Calculated properties

## LiMg₂Zn₃ (P6₃/mmc, No. 194)
r2SCAN results
unit cell volume (12 atoms): 194.8 Å³

## aluminum antimonide (F4̄3m, No. 216)
PBE results
unit cell volume: 242.1 Å³
number of atoms in the cell: 8

## HfTi₂ (C2/m, No. 12)
PET-OMat-S (machine-learned potential) results
unit cell volume: 229.0 Å³
number of formula units Z: 4

## LaRhNiZn (R3m, No. 160)
LDA results
unit cell volume (hexagonal axes, 12 atoms): 215.3 Å³
volume per atom: 17.94 Å³

## NiCu₃ (R3̄m, No. 166)
EAM (force field) results
unit cell volume (hexagonal axes, 12 atoms): 139.8 Å³
volume per atom: 11.65 Å³

## SnReS3Se (P3m1)
rev-vdW-DF2 results
unit cell volume (Z = 1): 127.6 Å³
volume per atom: 21.27 Å³

## lanthanum aluminate (Imma, No. 74)
AM05 results
unit cell volume: 217.4 Å³
number of atoms in the cell: 20

## Lu2NiO4 (Pbca)
r²SCAN+U results
unit cell volume: 656.3 Å³
number of formula units Z: 8

## PdPt₃Ni₄Ge₂Si₂ (I4mm, No. 107)
r²SCAN+rVV10 results
unit cell volume: 311.1 Å³
number of formula units Z: 2
volume per atom: 12.96 Å³

## LiRuF₆ (P312, No. 149)
r2SCAN results
unit cell volume (Z = 1): 94.30 Å³
volume per atom: 11.79 Å³

## SnGeSi₂S₈ (Imm2, No. 44)
PBEsol results
unit cell volume: 464.9 Å³
number of formula units Z: 2

## NiGaSn₂O₆ (R3, No. 146)
CHGNet 0.3.0 (machine-learned potential) results
unit cell volume (hexagonal axes): 350.8 Å³
number of atoms in the cell: 30

## Y2IrCuC (P4/mmm)
PBEsol results
unit cell volume (5 atoms): 91.31 Å³

## Ca₃Ga (Pm3̄m, No. 221)
r2SCAN results
unit cell volume: 122.2 Å³
number of atoms in the cell: 4
volume per atom: 30.56 Å³

## Rb₄HgP₂ (R3̄m, No. 166)
PBEsol results
unit cell volume (hexagonal axes, 21 atoms): 817.9 Å³
volume per atom: 38.95 Å³

## rhombohedral antimony selenide
MACE-MPA-0+D3(BJ) (machine-learned potential) results
unit cell volume (hexagonal axes, Z = 3): 391.7 Å³
volume per atom: 26.12 Å³